- magnesium iron oxide (Mg$_3$FeO$_4$) (P2$_1$/m, #11): r²SCAN+U shifted to the HSE06 gap principal index of refraction at λ = 589 nm with vibration direction 23° from c 1.84, refractive index at 589 nm for light polarized along b 1.85, refractive index for 589 nm light polarised at an angle of 34° to the a-axis 1.86